Simulation summary

TlLa2F7 in Immm, no. 71 was studied in DFT (r2SCAN), where its unit cell volume (20 atoms) equals 313.6 Å³ and its volume per atom equals 15.68 Å³.